Computed values

Compound & Symmetry & Method & Result \\
\hline
trigonal TaNbN2 & P3m1 & PET-MAD-S 1.6 (machine-learned potential) & conventional cell volume 51.82 Å³; number of formula units Z 1 \\
stannite Cu2HgGeTe4 & - & PBE0 & unit-cell volume (Z = 2) 458.6 Å³; volume per atom 28.66 Å³ \\
Zr2Pt3 & I4/mmm & PBEsol & unit-cell volume 175.8 Å³; number of formula units Z 2 \\
Ru2Co2Ni3 & Cmmm & SevenNet-0 (machine-learned potential) & unit cell volume 167.3 Å³; number of formula units Z 2 \\
Rb3Au3As2 & R-3m & r2SCAN+rVV10 & cell volume V (hexagonal axes, 24 atoms) 700.6 Å³; volume per atom 29.19 Å³ \\
LaAuSe & Pnma & r2SCAN+rVV10 & unit cell volume (Z = 4) 311.0 Å³; volume per atom 25.92 Å³ \\
monoclinic Al2Se2S3 & C2/m & r2SCAN+D3(BJ) & cell volume (14 atoms) 315.0 Å³ \\
hexagonal Ag3Sb & P63/mmc & PBEsol & volume of the unit cell (8 atoms) 149.1 Å³ \\
trigonal Pb2MgI6 & P-31m & SCAN+rVV10 & unit cell volume 363.4 Å³; number of formula units Z 1; volume per atom 40.38 Å³ \\
hexagonal SnMoS4 & P-6m2 & LDA & cell volume V (6 atoms) 112.5 Å³; volume per atom 18.75 Å³ \\
LaNi2B2 & C2/c & r2SCAN & volume of the unit cell (Z = 4) 262.4 Å³ \\
trigonal Ba3ZrSn2O9 & P-3m1 & rigid-ion Morse (force field) & unit cell volume 214.2 Å³; number of formula units Z 1 \\
trigonal GaAlP2 & P3m1 & PBE+D3 & unit cell volume 166.2 Å³; number of formula units Z 2 \\
rhombohedral Mg2SnSiO6 & R3 & PBE & volume of the conventional unit cell (hexagonal axes) 308.7 Å³; number of atoms in the cell 30 \\
rhombohedral Sn3PtS8 & R-3m & PET-OMAD-S (machine-learned potential) & unit cell volume (hexagonal axes) 806.9 Å³; number of atoms in the cell 36; volume per atom 22.41 Å³ \\
hexagonal Y2Pd3H9 & P6/mmm & r2SCAN & unit cell volume 197.4 Å³; number of formula units Z 1 \\